monoclinic ScTiO₂(BO₃) (Cc)
functional: HSE
magnetic moment: 0.00 μB per formula unit

monoclinic Cu₂VO₃ (C2/m)
functional: r2SCAN+U
magnetic moment: 1.00 μB per formula unit

TaRhGa (P-62m)
functional: r2SCAN+rVV10
magnetic moment: 0.00 μB per formula unit

Zn3MnO4 (Pmmm)
functional: PBEsol+SOC
magnetic moment: 0.00 μB per formula unit